Computed values

formula	functional	remark	spin moment of Tb [μB]	observed
hcp Tb	PBE+D3	4f moments left out	0.00	ordered moment = 9.5 μB (hcp, for Tb, neutron diffraction)